BaZnCr2O8 in R-3, holes
functional: r2SCAN with spin–orbit coupling
S (600 K, doping 1e+18 cm⁻³): 824 μV K⁻¹
S (600 K, doping 1e+19 cm⁻³): 626 μV K⁻¹
S (600 K, doping 1e+20 cm⁻³): 427 μV K⁻¹
S (600 K, doping 1e+21 cm⁻³): 227 μV K⁻¹

Ca2YNbO6 in P21/c, holes
functional: HSE06 with spin–orbit coupling
S (600 K, doping 1e+18 cm⁻³): 827 μV K⁻¹
S (600 K, doping 1e+19 cm⁻³): 629 μV K⁻¹
S (600 K, doping 1e+20 cm⁻³): 430 μV K⁻¹
S (600 K, doping 1e+21 cm⁻³): 232 μV K⁻¹

zirconium bromide ZrBr in R-3m, rhombohedral, electrons in the conduction band
functional: HSE06 with spin–orbit coupling
S (600 K, doping 1e+18 cm⁻³): 14 μV K⁻¹
S (600 K, doping 1e+20 cm⁻³): -90 μV K⁻¹
S (600 K, doping 1e+21 cm⁻³): -189 μV K⁻¹

gallium aluminum antimonide GaAl2Sb3 in Cc, monoclinic, electrons in the conduction band
functional: r2SCAN with spin–orbit coupling
remark: The undoped crystal's own electrons and holes change the coefficient by 10 μV/K or more up to 10¹⁸ per cm³ at 900 K, and the second set's often at heavier doping and lower temperature too. Those values hang on the gap, and on giving electrons and holes the same relaxation time. r2SCAN usually makes a gap too narrow. HSE06 gives these bands a gap of 1.35 eV
S (600 K, doping 1e+18 cm⁻³): -641 μV K⁻¹
S (600 K, doping 1e+19 cm⁻³): -444 μV K⁻¹
S (600 K, doping 1e+20 cm⁻³): -250 μV K⁻¹
S (600 K, doping 1e+21 cm⁻³): -91 μV K⁻¹

Ge7Si9 in P1, triclinic, electrons in the conduction band
functional: r2SCAN with spin–orbit coupling
remark: The undoped crystal's own electrons and holes change the coefficient by 10 μV/K or more up to 10¹⁸ per cm³ at 600 K and up to 10¹⁹ at 900 K, and the second set's often at heavier doping and lower temperature too. Those values hang on the gap, and on giving electrons and holes the same relaxation time. r2SCAN usually makes a gap too narrow. HSE06 gives these bands a gap of 1.00 eV
S (600 K, doping 1e+18 cm⁻³): -592 μV K⁻¹
S (600 K, doping 1e+19 cm⁻³): -407 μV K⁻¹
S (600 K, doping 1e+20 cm⁻³): -216 μV K⁻¹
S (600 K, doping 1e+21 cm⁻³): -74 μV K⁻¹

lanthanum silver oxide LaAgO2 in P63/mmc, hexagonal, free holes
functional: r2SCAN with spin–orbit coupling
S (600 K, doping 1e+18 cm⁻³): 842 μV K⁻¹
S (600 K, doping 1e+19 cm⁻³): 644 μV K⁻¹
S (600 K, doping 1e+20 cm⁻³): 446 μV K⁻¹
S (600 K, doping 1e+21 cm⁻³): 251 μV K⁻¹

niobium chloride NbCl4 in C2/m, monoclinic, electrons in the conduction band
functional: r2SCAN with spin–orbit coupling
remark: The undoped crystal's own electrons and holes change the coefficient by 10 μV/K or more up to 10¹⁸ per cm³ at 900 K, and the second set's often at heavier doping and lower temperature too. Those values hang on the gap, and on giving electrons and holes the same relaxation time. r2SCAN usually makes a gap too narrow. HSE06 gives these bands a gap of 2.02 eV
S (600 K, doping 1e+18 cm⁻³): -714 μV K⁻¹
S (600 K, doping 1e+19 cm⁻³): -516 μV K⁻¹
S (600 K, doping 1e+20 cm⁻³): -319 μV K⁻¹
S (600 K, doping 1e+21 cm⁻³): -130 μV K⁻¹

zinc indium arsenide Zn4InAs3 in R-3m, rhombohedral, electrons in the conduction band
functional: r2SCAN with spin–orbit coupling
remark: The undoped crystal's own electrons and holes change the coefficient by 10 μV/K or more up to 10²¹ per cm³ at 300 K, up to 10²¹ at 600 K and up to 10²¹ at 900 K, and the second set's often at heavier doping and lower temperature too. Those values hang on the overlap, and on giving electrons and holes the same relaxation time. r2SCAN can close a real gap. HSE06 gives these bands no gap
S (600 K, doping 1e+18 cm⁻³): -12 μV K⁻¹
S (600 K, doping 1e+19 cm⁻³): -12 μV K⁻¹
S (600 K, doping 1e+20 cm⁻³): -13 μV K⁻¹
S (600 K, doping 1e+21 cm⁻³): -20 μV K⁻¹

molybdenum telluride MoTe2 in P-6m2, hexagonal, electrons in the conduction band
functional: r2SCAN with spin–orbit coupling
remark: The undoped crystal's own electrons and holes change the coefficient by 10 μV/K or more up to 10¹⁸ per cm³ at 900 K, and the second set's often at heavier doping and lower temperature too. Those values hang on the gap, and on giving electrons and holes the same relaxation time. r2SCAN usually makes a gap too narrow. HSE06 gives these bands a gap of 1.25 eV
S (600 K, doping 1e+18 cm⁻³): -734 μV K⁻¹
S (600 K, doping 1e+19 cm⁻³): -536 μV K⁻¹
S (600 K, doping 1e+20 cm⁻³): -339 μV K⁻¹
S (600 K, doping 1e+21 cm⁻³): -153 μV K⁻¹

Ag3Co(CN)6 in P-31m, trigonal, electrons in the conduction band
functional: r2SCAN with spin–orbit coupling
S (600 K, doping 1e+18 cm⁻³): -751 μV K⁻¹
S (600 K, doping 1e+19 cm⁻³): -552 μV K⁻¹
S (600 K, doping 1e+20 cm⁻³): -354 μV K⁻¹
S (600 K, doping 1e+21 cm⁻³): -162 μV K⁻¹

ZnIn2TeS3 in P1, triclinic, electrons in the conduction band
functional: r2SCAN with spin–orbit coupling
S (600 K, doping 1e+18 cm⁻³): -380 μV K⁻¹
S (600 K, doping 1e+19 cm⁻³): -193 μV K⁻¹
S (600 K, doping 1e+20 cm⁻³): -67 μV K⁻¹

Sr2ScInS5 in Cmc21, holes
functional: r2SCAN with spin–orbit coupling
S (600 K, doping 1e+18 cm⁻³): 639 μV K⁻¹
S (600 K, doping 1e+19 cm⁻³): 442 μV K⁻¹
S (600 K, doping 1e+20 cm⁻³): 255 μV K⁻¹
S (600 K, doping 1e+21 cm⁻³): 109 μV K⁻¹

La2AuP2O in C2/m, electrons
functional: r2SCAN with spin–orbit coupling
remark: The undoped crystal's own electrons and holes change the coefficient by 10 μV/K or more up to 10¹⁹ per cm³ at 300 K, up to 10²⁰ at 600 K and up to 10²⁰ at 900 K, and the second set's often at heavier doping and lower temperature too. Those values hang on the gap, and on giving electrons and holes the same relaxation time. r2SCAN usually makes a gap too narrow. HSE06 gives these bands a gap of 0.18 eV
S (600 K, doping 1e+18 cm⁻³): -32 μV K⁻¹
S (600 K, doping 1e+19 cm⁻³): -46 μV K⁻¹
S (600 K, doping 1e+20 cm⁻³): -129 μV K⁻¹
S (600 K, doping 1e+21 cm⁻³): -68 μV K⁻¹

MgAlO(PO4) in P21/c, monoclinic, electrons in the conduction band
functional: HSE06 with spin–orbit coupling
S (600 K, doping 1e+18 cm⁻³): -492 μV K⁻¹
S (600 K, doping 1e+19 cm⁻³): -296 μV K⁻¹
S (600 K, doping 1e+20 cm⁻³): -123 μV K⁻¹

sillimanite (Al2SiO5), free holes
functional: r2SCAN with spin–orbit coupling
S (600 K, doping 1e+18 cm⁻³): 807 μV K⁻¹
S (600 K, doping 1e+19 cm⁻³): 608 μV K⁻¹
S (600 K, doping 1e+20 cm⁻³): 410 μV K⁻¹
S (600 K, doping 1e+21 cm⁻³): 216 μV K⁻¹

BaTiGe2O7 in C2, monoclinic, electrons in the conduction band
functional: HSE06 with spin–orbit coupling
remark: The electrons are so heavy that they may hop rather than move in bands, which the calculation assumes
S (600 K, doping 1e+18 cm⁻³): -797 μV K⁻¹
S (600 K, doping 1e+19 cm⁻³): -599 μV K⁻¹
S (600 K, doping 1e+20 cm⁻³): -400 μV K⁻¹
S (600 K, doping 1e+21 cm⁻³): -198 μV K⁻¹

Ba2MgSeO6 in Fm-3m, cubic, free holes
functional: r2SCAN with spin–orbit coupling
S (600 K, doping 1e+18 cm⁻³): 822 μV K⁻¹
S (600 K, doping 1e+19 cm⁻³): 623 μV K⁻¹
S (600 K, doping 1e+20 cm⁻³): 425 μV K⁻¹
S (600 K, doping 1e+21 cm⁻³): 228 μV K⁻¹

silver magnesium tin selenide Ag2MgSnSe4 in I-42m, tetragonal, electrons in the conduction band
functional: r2SCAN with spin–orbit coupling
remark: The undoped crystal's own electrons and holes change the coefficient by 10 μV/K or more up to 10¹⁸ per cm³ at 600 K and up to 10¹⁹ at 900 K, and the second set's often at heavier doping and lower temperature too. Those values hang on the gap, and on giving electrons and holes the same relaxation time. r2SCAN usually makes a gap too narrow. HSE06 gives these bands a gap of 0.97 eV
S (600 K, doping 1e+18 cm⁻³): -299 μV K⁻¹
S (600 K, doping 1e+19 cm⁻³): -144 μV K⁻¹
S (600 K, doping 1e+20 cm⁻³): -55 μV K⁻¹

tetragonal BaSnF4, electrons in the conduction band
functional: r2SCAN with spin–orbit coupling
S (600 K, doping 1e+18 cm⁻³): -630 μV K⁻¹
S (600 K, doping 1e+19 cm⁻³): -432 μV K⁻¹
S (600 K, doping 1e+20 cm⁻³): -234 μV K⁻¹
S (600 K, doping 1e+21 cm⁻³): -57 μV K⁻¹

magnesium cadmium telluride MgCd4Te5 in I-4m2, tetragonal, free holes
functional: HSE06 with spin–orbit coupling
S (600 K, doping 1e+18 cm⁻³): 566 μV K⁻¹
S (600 K, doping 1e+19 cm⁻³): 369 μV K⁻¹
S (600 K, doping 1e+20 cm⁻³): 182 μV K⁻¹
S (600 K, doping 1e+21 cm⁻³): 57 μV K⁻¹

potassium silver arsenide K2AgAs in Cmcm, orthorhombic, free holes
functional: r2SCAN with spin–orbit coupling
S (600 K, doping 1e+18 cm⁻³): 768 μV K⁻¹
S (600 K, doping 1e+19 cm⁻³): 570 μV K⁻¹
S (600 K, doping 1e+20 cm⁻³): 373 μV K⁻¹
S (600 K, doping 1e+21 cm⁻³): 183 μV K⁻¹

ScNiP in Pnma, holes
functional: HSE06 with spin–orbit coupling
S (600 K, doping 1e+18 cm⁻³): -16 μV K⁻¹
S (600 K, doping 1e+19 cm⁻³): -8 μV K⁻¹
S (600 K, doping 1e+20 cm⁻³): 52 μV K⁻¹
S (600 K, doping 1e+21 cm⁻³): 34 μV K⁻¹

PtSeS in P3m1, trigonal, free holes
functional: HSE06 with spin–orbit coupling
S (600 K, doping 1e+18 cm⁻³): 423 μV K⁻¹
S (600 K, doping 1e+19 cm⁻³): 373 μV K⁻¹
S (600 K, doping 1e+20 cm⁻³): 194 μV K⁻¹
S (600 K, doping 1e+21 cm⁻³): 68 μV K⁻¹

Ag2ZnSiO4 in Pc, monoclinic, free holes
functional: r2SCAN with spin–orbit coupling
remark: The undoped crystal's own electrons and holes change the coefficient by 10 μV/K or more up to 10¹⁹ per cm³ at 900 K, and the second set's often at heavier doping and lower temperature too. Those values, of which some even have their sign reversed, hang on the gap, and on giving electrons and holes the same relaxation time. r2SCAN usually makes a gap too narrow. HSE06 gives these bands a gap of 2.18 eV; The holes are so heavy that they may hop rather than move in bands, which the calculation assumes
S (600 K, doping 1e+18 cm⁻³): 818 μV K⁻¹
S (600 K, doping 1e+19 cm⁻³): 626 μV K⁻¹
S (600 K, doping 1e+20 cm⁻³): 428 μV K⁻¹
S (600 K, doping 1e+21 cm⁻³): 230 μV K⁻¹

γ-Y2Si2O7, free holes
functional: HSE06 with spin–orbit coupling
S (600 K, doping 1e+18 cm⁻³): 772 μV K⁻¹
S (600 K, doping 1e+19 cm⁻³): 573 μV K⁻¹
S (600 K, doping 1e+20 cm⁻³): 377 μV K⁻¹
S (600 K, doping 1e+21 cm⁻³): 193 μV K⁻¹

α-Bi2Ti4O11, free holes
functional: HSE06 with spin–orbit coupling
S (600 K, doping 1e+18 cm⁻³): 707 μV K⁻¹
S (600 K, doping 1e+19 cm⁻³): 508 μV K⁻¹
S (600 K, doping 1e+20 cm⁻³): 310 μV K⁻¹
S (600 K, doping 1e+21 cm⁻³): 118 μV K⁻¹

NbOI2 in C2, monoclinic, electrons in the conduction band
functional: r2SCAN with spin–orbit coupling
remark: The undoped crystal's own electrons and holes change the coefficient by 10 μV/K or more up to 10¹⁸ per cm³ at 900 K, and the second set's often at heavier doping and lower temperature too. Those values hang on the gap, and on giving electrons and holes the same relaxation time. r2SCAN usually makes a gap too narrow. HSE06 gives these bands a gap of 1.61 eV
S (600 K, doping 1e+18 cm⁻³): -668 μV K⁻¹
S (600 K, doping 1e+19 cm⁻³): -470 μV K⁻¹
S (600 K, doping 1e+20 cm⁻³): -273 μV K⁻¹
S (600 K, doping 1e+21 cm⁻³): -88 μV K⁻¹

SrAu2F12 in P-4m2, electrons
functional: HSE06 with spin–orbit coupling
S (600 K, doping 1e+18 cm⁻³): -710 μV K⁻¹
S (600 K, doping 1e+19 cm⁻³): -512 μV K⁻¹
S (600 K, doping 1e+20 cm⁻³): -318 μV K⁻¹
S (600 K, doping 1e+21 cm⁻³): -144 μV K⁻¹

Sr5Bi2Te2S6 in P-3m1, trigonal, electrons in the conduction band
functional: HSE06 with spin–orbit coupling
S (600 K, doping 1e+18 cm⁻³): -361 μV K⁻¹
S (600 K, doping 1e+19 cm⁻³): -168 μV K⁻¹
S (600 K, doping 1e+20 cm⁻³): -61 μV K⁻¹

TeO3 in Pnma, orthorhombic, electrons in the conduction band
functional: r2SCAN with spin–orbit coupling
S (600 K, doping 1e+18 cm⁻³): -529 μV K⁻¹
S (600 K, doping 1e+19 cm⁻³): -333 μV K⁻¹
S (600 K, doping 1e+20 cm⁻³): -153 μV K⁻¹
S (600 K, doping 1e+21 cm⁻³): -48 μV K⁻¹

Cu6TaVS8 in P-4m2, holes
functional: r2SCAN with spin–orbit coupling
remark: The undoped crystal's own electrons and holes change the coefficient by 10 μV/K or more up to 10¹⁸ per cm³ at 900 K, and the second set's often at heavier doping and lower temperature too. Those values hang on the gap, and on giving electrons and holes the same relaxation time. r2SCAN usually makes a gap too narrow. HSE06 gives these bands a gap of 2.14 eV
S (600 K, doping 1e+18 cm⁻³): 691 μV K⁻¹
S (600 K, doping 1e+19 cm⁻³): 493 μV K⁻¹
S (600 K, doping 1e+20 cm⁻³): 300 μV K⁻¹
S (600 K, doping 1e+21 cm⁻³): 124 μV K⁻¹

double perovskite Ba2MgTeO6, electrons in the conduction band
functional: r2SCAN with spin–orbit coupling
S (600 K, doping 1e+18 cm⁻³): -458 μV K⁻¹
S (600 K, doping 1e+19 cm⁻³): -264 μV K⁻¹
S (600 K, doping 1e+20 cm⁻³): -100 μV K⁻¹